Calculated properties

Formula, Symmetry, System, Functional, Remark, Result
trigonal SrMg2As2(0001) with a cubic BaF2(111) overlayer, -, -, r2SCAN+rVV10 with HSE06 band edges, -, valence band offset of BaF2 with respect to SrMg2As2 -6.22 eV; conduction band offset of BaF2 with respect to SrMg2As2 0.760 eV
Na2Ti3O7, P2_1/m, 300 K, r2SCAN, -, lattice thermal conductivity along the a axis 1.4 W/m-K; LTC along the b-axis 2.7 W/m-K; lattice thermal conductivity along the c axis 2.0 W/m-K
BaSrMg2Zn4Ge4, C2/m, -, PET-OMat-S (machine-learned potential), -, S-wave velocity of the polycrystalline material 1.544 km/s; θD from the mean sound velocity 185.5 K
SrRh2IrGa4, R-3m, 193Ir Mössbauer spectroscopy, r2SCAN, -, iridium isomer shift referenced to metallic iridium -1.12 mm/s
LiRuBi2O6, P2_1/c, "neutral missing Li atom, periodic cell with 40 atoms", vdW-DF2, "not the ground state; doubtful: the moment doesn't fit the electron count, so bands are partly filled on this k-mesh", total spin magnetic moment of the cell 10.4 μB; largest atomic spin magnetic moment 1.579 μB
Ca4CuGa3, Pmm2, -, r2SCAN, -, formation energy per atom -0.41 eV atom⁻¹
TlSr3NiO6, C2/c, -, r2SCAN+U shifted to the HSE06 gap, -, "computed absorption onset energy minus bandgap 0.20 eV; energy at which direct absorption first reaches 10 per micrometre 3.36 eV; linear absorption coefficient (direct transitions, 589 nm) 0.00 per μm; theoretical maximum power conversion efficiency of a 0.5 μm thick solar cell from direct absorption 8.8 %"
Ba2Lu2O5, P4/mmm, ε_biax = -3% in the (001) plane, LDA, -, computed minimum vertical band gap 1.877 eV
NaHS, I4/m, ε_biax = +1.2% in the (001) plane, PBEsol, without LO-TO splitting, maximum zone-center phonon frequency (no LO-TO splitting) 2332 1/cm
(10-11)-oriented Ca7Mg2Sb2Te6 surface, P-3m1, -, r2SCAN+rVV10, -, surface formation energy 0.64 J/m2
MnFe2Rh3, P4/mmm, -, r2SCAN, -, Vzz at the Mn nucleus -0.03 ×10²¹ V/m²; Vzz at the Fe nucleus 0.17 ×10²¹ V/m²; asymmetry parameter η of the Fe EFG tensor 0.00
MgCrV(PO4)2F2, P-1, 300 K, r2SCAN+U, -, κ_lat 7.9 W/m-K; κL (isotopically pure) 7.9 W/m-K; κ_lat (grain size 100 nm) 6.1 W/m-K; phonon thermal diffusivity Dph 3.3 mm²/s; CV per unit volume 2.39 MJ/(m³ K); specific-heat-weighted anharmonic phonon linewidth in percent of frequency 1.6
tetragonal ZnSnAs2(110) on a cubic GaAs(110) substrate, -, -, r2SCAN+rVV10, -, work per unit area to separate the interface into two free surfaces 1.63 J/m2; minimum distance across the interface d_min 2.42 Å; dipole potential step across the interface -0.0188 eV
h-BN, P63/mmc, -, r2SCAN+rVV10, -, centroid of the B-projected phonon DOS 907 1/cm; centroid of the N-projected phonon DOS 774 1/cm
BeMnPaO5, C2/c, -, r2SCAN+U, -, effective mass of conduction electrons along a direction inclined 19° to the reciprocal lattice vector a* 2.6 m₀; effective mass mn* for electrons 19° away from the c axis 4.5 m₀; electron m* (∥ b) 7.3 m₀
Sc3Ni7Zn2, R-3m, -, r2SCAN, -, unscreened intraband plasma energy 2.82 eV; lowest of the three principal unscreened plasma energies 2.45 eV; lowest plasmon excitation energy 12.74 eV; −Re(ε)/Im(ε) at a wavelength of 633 nm 0.68; total solar absorptance of an opaque surface 34 %; luminous transmittance of a 10 nm thick film 26 %
Zr2SiAs3, P-4m2, -, r2SCAN, -, Zr 4d PDOS at EF (states/eV/Zr atom) 0.30; Si 3p PDOS at EF (states/eV/Si atom) 0.15; As 4s PDOS at EF (states/eV/As atom) 0.019; As 4p PDOS at EF (states/eV/As atom) 0.22
Hf4SiN3, P6_3/mmc, -, PBEsol, -, shear modulus μ 124 GPa; modulus of elasticity 314 GPa
KMnVBr6, C2/c, -, r2SCAN + SOC, -, spin magnetisation 0.29 T
"amorphous titanium silicon niobium oxide (Si/(Ti+Si+Nb) = 0.31, Nb/(Ti+Si+Nb) = 0.22)", -, -, r2SCAN+rVV10, a learned potential made the glass, density d 3.42 g cm⁻³
Ca2GeO4, Pnma, -, PBE0, -, formation energy per atom -2.67 eV atom⁻¹
Sr3TiAl2O9, P-3m1, -, HSE06, -, lowest optical phonon frequency at Γ (imaginary shown as negative) 125.2 1/cm
Y5GaSi2, I4/mcm, -, r2SCAN, -, magnetization M 0.06 μB per atom
Cu2Au2Zn7, C2/m, -, r2SCAN, -, plasma energy ħω_p 6.63 eV; square root of the mean-square Fermi velocity 11.0 ×10⁵ m/s; electrical resistivity times electron MFP 13.1 ×10⁻¹⁶ Ω m²; min. plasma freq. 6.31 eV; largest principal plasma frequency 6.83 eV; ρλ product along the best axis 12.2 ×10⁻¹⁶ Ω m²